Calculated properties

At the HSE level, RbGdSeS in P2/m shows a reciprocal of the direction-averaged inverse hole effective mass of 0.460 m₀, a G_Hill of 24.78 GPa, an E_Hill of 61.50 GPa, a max. atomic spin moment m_s of 7.026 Bohr magnetons, a ν_H of 0.241 and a longitudinal sound velocity v_l (polycrystalline) of 3.843 km/s.

In the lab, EuSe (Fm-3m) shows a zone-centre TO phonon of 127 cm⁻¹ (face centered cubic). According to RPBE, rocksalt europium selenide (remark: without LO-TO splitting) has a highest-frequency Γ mode without LO–TO splitting of 119 cm⁻¹.

At the r²SCAN level, VNi2Rh6 in C2/m (remark: metallic, and in good metals electrons carry most of the heat) shows a bulk-to-shear modulus ratio of 1.97, a longitudinal elastic wave velocity (v_l) of 6.10 km/s, a shear sound velocity of 3.36 km/s, an average sound velocity of 3.74 km/s, a θ_Debye of 474 K and a κ_L,min of 1.3 W/(m·K).

At the r²SCAN level, RbPbIO6 in P6322 shows a cell volume per atom of 18 Å³ per atom.

At the r²SCAN level, YPd9Au2 in P4/mmm shows a real relative permittivity (n² − k²) at 633 nm of -8.3 and an Im(ε) at 633 nm of 16.

At the r²SCAN level, Mg6ZnBe5Si6O24 in P1 shows a ΔH_f of -2.9 eV atom⁻¹.

At the r²SCAN level, RaEu2F8 in C2/m shows a minimum europium–fluorine bond distance d_min of 2.30 Å and a minimum radium–fluorine bond distance d_min of 2.80 Å.

According to r2SCAN+rVV10, Ir2Ni4In2BC in I4/mmm has a DOS near E_F (about ±0.2 eV) of 0.518 states/eV per atom.

At the GGA-PBEsol level, SnCd2Te3 in Ama2 shows a ρ_calc of 7.130 g cm⁻³, an avg. NN distance r_NN of 3.010 Å, a lattice parameter a of 6.047 Å, a cell parameter along the b axis of 18.25 Å, a c of 6.133 Å and a mean distance d_avg of the 4 nearest atoms from the Sn site of 3.039 Å.

At the r²SCAN level, NbRhIrZn in I-4m2 shows a bulk resistivity times mean free path along the axis where the product is largest of 36.5 ×10⁻¹⁶ Ω m².

According to r²SCAN, La3YN4 in Pm-3m has an average QTAIM atomic volume of La of 19.3 Å3, an average QTAIM atomic volume of Y of 14.9 Å3 and an average QTAIM atomic volume of N of 17.3 Å3.

According to r2SCAN+rVV10 shifted to the HSE06 gap, TlAgRe2O8 in C2/m has a long-wavelength refractive index of 2.06, an electronic dielectric constant of 4.24, a refractive index at a wavelength of 589 nm of 2.12, a birefringence Δn at long wavelengths of 0.063, an optical birefringence at 589 nm of 0.078 and an Abbe number (ν_d) of 25.

According to r2SCAN+SOC, mobile electrons in C6H4Cu2N4S2 in P21/c (remark: The undoped crystal's own electrons and holes change the coefficient by 10 μV/K or more up to 10¹⁹ per cm³ at 900 K, and the second set's often at heavier doping and lower temperature too. Those values, of which some even have their sign reversed, hang on the gap, and on giving electrons and holes the same relaxation time. r2SCAN usually makes a gap too narrow. HSE06 gives these bands a gap of 2.05 eV; The electrons are so heavy that they may hop rather than move in bands, which the calculation assumes) has a Seebeck coefficient (1e+18 cm⁻³ doping, 600 K) of -753 μV/K, a Seebeck coefficient (1e+19 cm⁻³ doping, 600 K) of -562 μV/K, a Seebeck coefficient (1e+20 cm⁻³ doping, 600 K) of -363 μV/K and a Seebeck coefficient (1e+21 cm⁻³ doping, 600 K) of -157 μV/K.

According to r2SCAN+rVV10, BaSr2CaSe4 in P2/m has a Ba RMS displacement per axis at 0 K of 0.038 Å, a Sr RMS displacement per axis at 0 K of 0.043 Å, a Ca RMS displacement per axis at 0 K of 0.056 Å and a Se RMS displacement per axis at 0 K of 0.045 Å.

At the LDA (VWN) level, Ir2MnGa in P4/mmm (on the lattice of Ir2ZnGa) shows a DOS near E_F (about ±0.2 eV) of 0.680 states/eV per atom, an average electron speed at the Fermi level of 2.788 10⁵ m/s, a spin polarization near E_F of 83.87 % and a max. atomic spin moment m_s of 3.451 Bohr magnetons.

According to r2SCAN+rVV10, La4CuSe3 in P2/c has a magnetic moment of 0.0 μ_B/atom.

At the r2SCAN with HSE06 band edges level, Ge(i) in diamond-cubic germanium in Fd-3m (under the most favorable growth conditions for the defect) shows a formation energy for E_F in the middle of the band gap of 3.84 eV.

According to r2SCAN+rVV10 with HSE06 band edges, P6/mmm Li3N(10-10) on P31c Si3N4(10-10) has a band offset VBM(Li3N) − VBM(Si3N4) of 1.90 eV and a band offset CBM(Li3N) − CBM(Si3N4) of -2.23 eV.

At the r²SCAN level, Sc2MgZn3 in P-3m1 shows a bulk resistivity times mean free path along the axis where the product is largest of 12.4 ×10⁻¹⁶ Ω m².

At the r2SCAN+rVV10 level, Mo2TeSe3 in P-6m2 shows an electron DOS mass m_de of 2.8 m₀, a CB effective density of states at 300 K of 1.2e+20 per cm³, an energy offset of the second conduction band from the first of 0.00 eV, a hole eff. mass of 0.97 m₀, a hole DOS effective mass of 2.5 m₀ and a valence-band effective DOS at 300 K of 9.6e+19 per cm³.

At the r2SCAN+U level, Ba2YFeO6 in Fm-3m shows a phonon cut-off frequency ν_max of 696 cm⁻¹, a mean vibrational frequency of 297 cm⁻¹, a Debye temperature from the first moment of the phonon density of states of 570 K, a largest phonon DOS gap of 97 cm⁻¹, a zero-point vibrational energy of 55.3 meV atom⁻¹ and a specific heat at constant volume at 298 K of 0.398 J g⁻¹ K⁻¹.

At the HSE level, Sm(Cd) in CdGa4P4S in R3m (remark: 4f levels left out) shows a trap level E_t − E_v (+/0) of 2.34 eV and a trap depth E_c − E_t (+/0) of 0.02 eV.

At the r2SCAN+rVV10 level, the (001) face of YAgTe2 in P-421m (terminated by 2 Te over Y) shows a surface energy of 0.5 J m⁻².

At the r2SCAN+SOC level, positive charge carriers (holes) in molybdenum disulfide in P63/mmc shows a Seebeck coefficient (1e+18 cm⁻³ doping, 900 K) of 623 μV/K, a Seebeck coefficient (1e+19 cm⁻³ doping, 900 K) of 435 μV/K and a Seebeck coefficient (1e+20 cm⁻³ doping, 900 K) of 244 μV/K.